DFT results

| Formula | Space group | Theory | DOS at EF [per eV per atom] |
|---|---|---|---|
| Ca2NiAs2 | Cmc21 | DFT-r2SCAN | 0.46 |
| Ba6Bi2ON | Fm-3m | r2SCAN+rVV10 | 0.34 |
| Y2Zn2Ge3 | Cmcm | DFT-r2SCAN | 0.17 |
| SrRhPtSn2 | P4/nmm | DFT-r2SCAN | 0.40 |
| CoNbTe5 | Cmcm | r2SCAN+rVV10 | 0.41 |
| Ca3Ni2Ge2 | Pbcm | DFT-r2SCAN | 0.36 |
| Ca2Pd2Ag3 | C2/m | DFT-r2SCAN | 0.32 |
| Hf6ON2 | P-31m | DFT-r2SCAN | 0.65 |